| Crystal | Symmetry | System | Theory | Result | expt. |
|---|---|---|---|---|---|
| Li$_{5}$ReN$_{4}$ (lithium rhenium nitride) | Pmmn | at 300 K | r2SCAN | lattice thermal conductivity 8.4 W/(m K); isotopically pure lattice thermal conductivity 8.5 W/(m K); lattice thermal conductivity in 100 nm grains 5.0 W/(m K); lattice thermal diffusivity 3.1 mm²/s; isochoric heat capacity 2.70 MJ/(m³ K); heat capacity weighted anharmonic linewidth percent of frequency 2.0 | - |
| CrVO4-type InPO$_{4}$ | - | at 600 K | r2SCAN | lattice thermal conductivity 5.0 W/(m K); isotopically pure lattice thermal conductivity 5.0 W/(m K); lattice thermal conductivity in 100 nm grains 3.6 W/(m K); lattice thermal diffusivity 1.7 mm²/s; isochoric heat capacity 2.96 MJ/(m³ K); heat capacity weighted anharmonic linewidth percent of frequency 3.6 | - |
| ZnS | P3m1 | at 300 K | r2SCAN | lattice thermal conductivity 30 W/(m K); isotopically pure lattice thermal conductivity 33 W/(m K); lattice thermal conductivity in 100 nm grains 9.5 W/(m K); lattice thermal diffusivity 15 mm²/s; isochoric heat capacity 1.91 MJ/(m³ K); heat capacity weighted anharmonic linewidth percent of frequency 1.8 | ZnS (sphalerite, F-43m): thermal conductivity 26.6 W/(m K) |
| La$_{2}$O$_{2}$(SO$_{4}$) | C2/c | at 300 K | r2SCAN | lattice thermal conductivity 3.4 W/(m K); isotopically pure lattice thermal conductivity 3.4 W/(m K); lattice thermal conductivity in 100 nm grains 2.7 W/(m K); lattice thermal diffusivity 1.6 mm²/s; isochoric heat capacity 2.18 MJ/(m³ K); heat capacity weighted anharmonic linewidth percent of frequency 2.2 | - |
| ordered In$_{0.5}$Ga$_{0.5}$F$_{3}$ | R$\bar{3}$ | at 300 K | r2SCAN | lattice thermal conductivity (a) 5.8 W/(m K); lattice thermal conductivity (b) 5.8 W/(m K); lattice thermal conductivity (c) 8.1 W/(m K) | - |
| ilmenite-type ZnSiO$_{3}$ | - | at 600 K | r2SCAN | lattice thermal conductivity 6.2 W/(m K); isotopically pure lattice thermal conductivity 6.2 W/(m K); lattice thermal conductivity in 100 nm grains 5.1 W/(m K); lattice thermal diffusivity 1.5 mm²/s; isochoric heat capacity 4.10 MJ/(m³ K); heat capacity weighted anharmonic linewidth percent of frequency 3.2 | - |
| In$_{2}$Ga$_{4}$O$_{9}$ (indium gallium oxide) | P$\bar{3}$c1 | at 600 K | r2SCAN | lattice thermal conductivity 3.7 W/(m K); isotopically pure lattice thermal conductivity 3.7 W/(m K); lattice thermal conductivity in 100 nm grains 3.0 W/(m K); lattice thermal diffusivity 1.0 mm²/s; isochoric heat capacity 3.62 MJ/(m³ K); heat capacity weighted anharmonic linewidth percent of frequency 5.2 | - |
| ordered RuSb$_{1.5}$P$_{0.5}$ | Pm | at 300 K | r2SCAN | lattice thermal conductivity 15 W/(m K); isotopically pure lattice thermal conductivity 15 W/(m K); lattice thermal conductivity in 100 nm grains 8.6 W/(m K); lattice thermal diffusivity 7.6 mm²/s; isochoric heat capacity 1.94 MJ/(m³ K); heat capacity weighted anharmonic linewidth percent of frequency 0.56 | - |
| CdIn$_{4}$As$_{4}$S | R3m | at 600 K | r2SCAN+rVV10 | lattice thermal conductivity (a) 6.0 W/(m K); lattice thermal conductivity (b) 6.0 W/(m K); lattice thermal conductivity (c) 5.0 W/(m K) | - |
| CdAs$_{2}$ (cadmium arsenide) | P4$_{1}$2$_{1}$2 | at 300 K | r2SCAN+rVV10 | lattice thermal conductivity 4.0 W/(m K); isotopically pure lattice thermal conductivity 4.0 W/(m K); lattice thermal conductivity in 100 nm grains 1.7 W/(m K); lattice thermal diffusivity 2.7 mm²/s; isochoric heat capacity 1.45 MJ/(m³ K); heat capacity weighted anharmonic linewidth percent of frequency 1.4 | - |
| Nd$_{2}$O$_{2}$S | P$\bar{3}$m1 | at 300 K | r2SCAN | lattice thermal conductivity 14 W/(m K); isotopically pure lattice thermal conductivity 14 W/(m K); lattice thermal conductivity in 100 nm grains 7.6 W/(m K); lattice thermal diffusivity 7.3 mm²/s; isochoric heat capacity 1.92 MJ/(m³ K); heat capacity weighted anharmonic linewidth percent of frequency 1.2 | - |
| CrAsSe$_{3}$ | Pnma | at 300 K | r2SCAN+rVV10 | lattice thermal conductivity (a) 1.5 W/(m K); lattice thermal conductivity (b) 7.2 W/(m K); lattice thermal conductivity (c) 0.88 W/(m K) | - |
| Li2TeO3 | C2/c | at 300 K | r2SCAN+rVV10 | lattice thermal conductivity (a) 7.8 W/(m K); lattice thermal conductivity (b) 7.9 W/(m K); lattice thermal conductivity (c) 2.2 W/(m K) | - |
| Sr4CaTe5 | I4/mmm | at 300 K | r2SCAN+rVV10 | lattice thermal conductivity 7.4 W/(m K); isotopically pure lattice thermal conductivity 7.6 W/(m K); lattice thermal conductivity in 100 nm grains 4.8 W/(m K); lattice thermal diffusivity 6.6 mm²/s; isochoric heat capacity 1.12 MJ/(m³ K); heat capacity weighted anharmonic linewidth percent of frequency 1.2 | - |
| Sr$_{5}$Ga$_{6}$O$_{14}$ (strontium gallium oxide) | P2$_{1}$/c | at 300 K | r2SCAN | lattice thermal conductivity (a) 1.6 W/(m K); lattice thermal conductivity (b) 1.6 W/(m K); lattice thermal conductivity (c) 1.1 W/(m K) | - |
| Ti$_{3}$Pt$_{4}$Bi$_{2}$Sb$_{2}$ (titanium platinum bismuth antimonide) | I$\bar{4}$2m | at 300 K | r2SCAN | lattice thermal conductivity (a) 9.9 W/(m K); lattice thermal conductivity (b) 9.9 W/(m K); lattice thermal conductivity (c) 9.4 W/(m K) | - |
| MgBeO$_{2}$ (magnesium beryllium oxide) | Pna2$_{1}$ | at 600 K | r2SCAN | lattice thermal conductivity 11 W/(m K); isotopically pure lattice thermal conductivity 11 W/(m K); lattice thermal conductivity in 100 nm grains 8.1 W/(m K); lattice thermal diffusivity 2.6 mm²/s; isochoric heat capacity 4.01 MJ/(m³ K); heat capacity weighted anharmonic linewidth percent of frequency 2.0 | - |
| Al$_{4}$CO$_{4}$ | Cmc2$_{1}$ | at 300 K | r2SCAN | lattice thermal conductivity 48 W/(m K); isotopically pure lattice thermal conductivity 48 W/(m K); lattice thermal conductivity in 100 nm grains 18 W/(m K); lattice thermal diffusivity 23 mm²/s; isochoric heat capacity 2.12 MJ/(m³ K); heat capacity weighted anharmonic linewidth percent of frequency 0.39 | - |
| Ca2Fe2O5 | Pnma | at 300 K | r2SCAN+U | lattice thermal conductivity (a) 3.3 W/(m K); lattice thermal conductivity (b) 3.9 W/(m K); lattice thermal conductivity (c) 3.7 W/(m K) | - |
| SrAg$_{2}$V$_{4}$O$_{12}$ (strontium silver vanadium oxide) | P4/nbm | at 300 K | r2SCAN | lattice thermal conductivity 1.4 W/(m K); isotopically pure lattice thermal conductivity 1.4 W/(m K); lattice thermal conductivity in 100 nm grains 1.3 W/(m K); lattice thermal diffusivity 0.65 mm²/s; isochoric heat capacity 2.15 MJ/(m³ K); heat capacity weighted anharmonic linewidth percent of frequency 3.9 | - |
| Sr3Ga4O9 | P-1 | at 300 K | r2SCAN | lattice thermal conductivity 2.2 W/(m K); isotopically pure lattice thermal conductivity 2.2 W/(m K); lattice thermal conductivity in 100 nm grains 1.7 W/(m K); lattice thermal diffusivity 1.0 mm²/s; isochoric heat capacity 2.15 MJ/(m³ K); heat capacity weighted anharmonic linewidth percent of frequency 2.7 | - |
| MnSbO$_{4}$ | Cmmm | at 300 K | r2SCAN+U | lattice thermal conductivity 38 W/(m K); isotopically pure lattice thermal conductivity 38 W/(m K); lattice thermal conductivity in 100 nm grains 21 W/(m K); lattice thermal diffusivity 14 mm²/s; isochoric heat capacity 2.64 MJ/(m³ K); heat capacity weighted anharmonic linewidth percent of frequency 0.77 | - |
| stannite CuZn$_{2}$InS$_{4}$ | I$\bar{4}$2m | at 600 K | r2SCAN | lattice thermal conductivity 5.6 W/(m K); isotopically pure lattice thermal conductivity 5.6 W/(m K); lattice thermal conductivity in 100 nm grains 3.0 W/(m K); lattice thermal diffusivity 2.8 mm²/s; isochoric heat capacity 1.98 MJ/(m³ K); heat capacity weighted anharmonic linewidth percent of frequency 3.8 | - |
| ScGeNbO6 | P42nm | at 600 K | r2SCAN | lattice thermal conductivity 4.8 W/(m K); isotopically pure lattice thermal conductivity 4.8 W/(m K); lattice thermal conductivity in 100 nm grains 4.1 W/(m K); lattice thermal diffusivity 1.4 mm²/s; isochoric heat capacity 3.46 MJ/(m³ K); heat capacity weighted anharmonic linewidth percent of frequency 5.2 | - |